Computed values

[r2SCAN] rhombohedral CePaC2 (R-3m, no. 166), (10-14) face (remark: on (10−14)): barrier to splitting gaseous N2 in r2SCAN = 0.00 eV